Formula  Space group  Method  Result
orthorhombic AgBiSeF2  No. 63  r²SCAN  EFG Vzz (Ag) -22.2 ×10²¹ V/m²; asymmetry parameter of the electric field gradient at Ag 0.00; EFG Vzz (Bi) -39.1 ×10²¹ V/m²; asymmetry parameter of the electric field gradient at Bi 0.97; modulus of the bismuth nuclear quadrupole coupling e²Qq/h 399 MHz; highest Bi NQR frequency 61.1 MHz
tetragonal V2Ir9Pt  No. 123  r²SCAN  EFG Vzz (V) -0.12 ×10²¹ V/m²; asymmetry parameter of the electric field gradient at V 0.00; modulus of the vanadium nuclear quadrupole coupling e²Qq/h 0.156 MHz; highest V NQR frequency 0.034 MHz
La5Co2Te  I4/mcm  r²SCAN  EFG Vzz (Co) 1.97 ×10²¹ V/m²; asymmetry parameter of the electric field gradient at Co 0.25; modulus of the cobalt nuclear quadrupole coupling e²Qq/h 20.0 MHz; highest Co NQR frequency 4.25 MHz; EFG Vzz (Te) 3.55 ×10²¹ V/m²; asymmetry parameter of the electric field gradient at Te 0.00
trigonal Rb3Li2ZnF9  No. 164  r²SCAN  EFG Vzz (Li) 0.15 ×10²¹ V/m²; asymmetry parameter of the electric field gradient at Li 0.00; modulus of the lithium nuclear quadrupole coupling e²Qq/h 0.143 MHz; highest Li NQR frequency 0.071 MHz; EFG Vzz (Zn) -0.25 ×10²¹ V/m²; asymmetry parameter of the electric field gradient at Zn 0.00
monoclinic ScAu3Al  No. 12  r²SCAN  EFG Vzz (Sc) -1.06 ×10²¹ V/m²; asymmetry parameter of the electric field gradient at Sc 0.38; modulus of the scandium nuclear quadrupole coupling e²Qq/h 5.64 MHz; highest Sc NQR frequency 1.19 MHz; EFG Vzz (Al) -1.25 ×10²¹ V/m²; asymmetry parameter of the electric field gradient at Al 0.46
La4Fe2Sn5  P-1  r²SCAN  EFG Vzz (Fe) -4.10 ×10²¹ V/m²; asymmetry parameter of the electric field gradient at Fe 0.44
Sr2AcTaO6  P21/c  r²SCAN  EFG Vzz (Ta) 6.59 ×10²¹ V/m²; asymmetry parameter of the electric field gradient at Ta 0.92; modulus of the tantalum nuclear quadrupole coupling e²Qq/h 505 MHz; highest Ta NQR frequency 98.3 MHz
HfZrZn17  R3m  r²SCAN  EFG Vzz (Hf) 3.99 ×10²¹ V/m²; asymmetry parameter of the electric field gradient at Hf 0.00; modulus of the hafnium nuclear quadrupole coupling e²Qq/h 325 MHz; highest Hf NQR frequency 69.7 MHz; EFG Vzz (Zr) 1.39 ×10²¹ V/m²; asymmetry parameter of the electric field gradient at Zr 0.00
monoclinic TbHP4O12  No. 14  r²SCAN  EFG Vzz (H) 2.65 ×10²¹ V/m²; asymmetry parameter of the electric field gradient at H 0.15; modulus of the hydrogen nuclear quadrupole coupling e²Qq/h 0.183 MHz; highest H NQR frequency 0.144 MHz
monoclinic MnRuSb6  No. 12  r²SCAN+rVV10  EFG Vzz (Mn) 0.73 ×10²¹ V/m²; asymmetry parameter of the electric field gradient at Mn 0.41; modulus of the manganese nuclear quadrupole coupling e²Qq/h 5.80 MHz; highest Mn NQR frequency 1.69 MHz; EFG Vzz (Ru) -1.27 ×10²¹ V/m²; asymmetry parameter of the electric field gradient at Ru 0.76
Mg2V2O7  C2/c  r²SCAN  EFG Vzz (Mg) 1.31 ×10²¹ V/m²; asymmetry parameter of the electric field gradient at Mg 0.36; modulus of the magnesium nuclear quadrupole coupling e²Qq/h 6.28 MHz; highest Mg NQR frequency 1.84 MHz; EFG Vzz (V) 3.19 ×10²¹ V/m²; asymmetry parameter of the electric field gradient at V 0.50
tetragonal LaRuCuGa2  No. 129  r²SCAN  EFG Vzz (La) -3.92 ×10²¹ V/m²; asymmetry parameter of the electric field gradient at La 0.00; modulus of the lanthanum nuclear quadrupole coupling e²Qq/h 19.5 MHz; highest La NQR frequency 4.18 MHz; EFG Vzz (Ru) 12.1 ×10²¹ V/m²; asymmetry parameter of the electric field gradient at Ru 0.00